crystal & symmetry & method & share of the lattice thermal conductivity that is tunnelling between modes at 300 K by the Boltzmann equation in r2SCAN+U [%] & mean width of the phonons, as a share of their frequency, in r2SCAN+U at 300 K [%] \\
\hline
NiO & Fm3̄m & Boltzmann equation in r2SCAN+U & 0.35 & 1.3 \\